RbCu2VS4 in Ama2 by r²SCAN -> electrons per atom (filled shells, S 3p) 4.7, band centre from the valence band top (filled shells, S 3p) -3.24 eV
Sr2Pd3Sn5 in Ibam by r²SCAN -> electrons per atom (filled shells, Pd 4d) 9.4, band centre from the Fermi level (filled shells, Pd 4d) -3.37 eV, electrons per atom (filled shells, Sn 5s) 1.5, band centre from the Fermi level (filled shells, Sn 5s) -7.42 eV, electrons per atom (filled shells, Sn 5p) 2.9, band centre from the Fermi level (filled shells, Sn 5p) -2.85 eV
Na2W2O7 in Cmce by r²SCAN -> electrons per atom (filled shells, W 5d) 3.1, band centre from the valence band top (filled shells, W 5d) -3.48 eV, electrons per atom (filled shells, O 2p) 4.8, band centre from the valence band top (filled shells, O 2p) -1.87 eV
Cu5Al in P-62m by r²SCAN -> electrons per atom (filled shells, Cu 3d) 9.8, band centre from the Fermi level (filled shells, Cu 3d) -3.34 eV, electrons per atom (filled shells, Al 3p) 2.9, band centre from the Fermi level (filled shells, Al 3p) -4.02 eV
NiRh4IrGa2 in P4/mmm by r²SCAN -> electrons per atom (filled shells, Ni 3d) 8.7, band centre from the Fermi level (filled shells, Ni 3d) -2.29 eV, electrons per atom (filled shells, Rh 4d) 8.3, band centre from the Fermi level (filled shells, Rh 4d) -2.88 eV, electrons per atom (filled shells, Ir 5d) 7.8, band centre from the Fermi level (filled shells, Ir 5d) -3.30 eV
Mg3ZrCu4 in R-3m by r²SCAN -> electrons per atom (filled shells, Zr 4d) 3.6, band centre from the Fermi level (filled shells, Zr 4d) -2.16 eV, electrons per atom (filled shells, Cu 3d) 9.8, band centre from the Fermi level (filled shells, Cu 3d) -3.30 eV
Ta3WRu in Cmcm by r²SCAN -> electrons per atom (filled shells, Ta 5d) 3.9, band centre from the Fermi level (filled shells, Ta 5d) -2.66 eV, electrons per atom (filled shells, W 5d) 5.2, band centre from the Fermi level (filled shells, W 5d) -2.36 eV, electrons per atom (filled shells, Ru 4d) 7.2, band centre from the Fermi level (filled shells, Ru 4d) -3.25 eV
NbRh5Ge in P4/mmm by r²SCAN -> electrons per atom (filled shells, Nb 4d) 4.0, band centre from the Fermi level (filled shells, Nb 4d) -2.99 eV, electrons per atom (filled shells, Rh 4d) 8.2, band centre from the Fermi level (filled shells, Rh 4d) -2.69 eV, electrons per atom (filled shells, Ge 4s) 1.3, band centre from the Fermi level (filled shells, Ge 4s) -9.57 eV
IrPt2Zn5 in I4/mmm by r²SCAN -> electrons per atom (filled shells, Ir 5d) 8.6, band centre from the Fermi level (filled shells, Ir 5d) -2.56 eV, electrons per atom (filled shells, Pt 5d) 9.4, band centre from the Fermi level (filled shells, Pt 5d) -3.58 eV, electrons per atom (filled shells, Zn 3d) 10, band centre from the Fermi level (filled shells, Zn 3d) -7.68 eV
Pr(OH)3 in P63/m by r²SCAN -> electrons per atom (filled shells, Pr 5d) 1.2, band centre from the valence band top (filled shells, Pr 5d) -2.63 eV, electrons per atom (filled shells, O 2p) 4.9, band centre from the valence band top (filled shells, O 2p) -2.31 eV, electrons per atom (filled shells, H 1s) 0.3, band centre from the valence band top (filled shells, H 1s) -5.13 eV
BiS2 in P21 by r2SCAN+rVV10 -> electrons per atom (filled shells, Bi 6s) 1.9, band centre from the valence band top (filled shells, Bi 6s) -10.15 eV, electrons per atom (filled shells, Bi 6p) 2.2, electrons per atom (filled shells, S 3p) 4.5, band centre from the valence band top (filled shells, S 3p) -2.69 eV
La3ZnAlS7 in P63 by r²SCAN -> electrons per atom (filled shells, S 3p) 4.8, band centre from the valence band top (filled shells, S 3p) -1.83 eV